First-principles data

compound; symmetry; functional; result
Hg2ZnSb2; P3m1, #156; PBEsol; "volume of the unit cell 125.5 Å³; number of atoms in the cell 5; volume per atom 25.09 Å³"
Si7C; Pmm2, #25; PET-MAD-S 1.6 (machine-learned potential); "volume of the unit cell 137.8 Å³; number of formula units Z 1"
PbFCl-type BaFBr; -; PET-OMAD-S (machine-learned potential); "volume of the unit cell 147.9 Å³; number of atoms in the cell 6"
HfTaSe4; C2/m, #12; r²SCAN+rVV10; "volume of the unit cell (12 atoms) 281.9 Å³; volume per atom 23.49 Å³"
CaMgAg3AuIn2; R-3m, #166; PBEsol; "volume of the unit cell (hexagonal axes, Z = 6) 944.3 Å³; volume per atom 19.67 Å³"
Zn2ZrTiO6; R3, #146; SevenNet-l3i5 (machine-learned potential); "volume of the unit cell (hexagonal axes, 30 atoms) 342.8 Å³; volume per atom 11.43 Å³"
BiSbSeTe2; Cm; PBE+D3(BJ); volume of the unit cell (20 atoms) 610.9 Å³
AgAuTe; C2/m, #12; PBEsol; volume of the unit cell (12 atoms) 277.1 Å³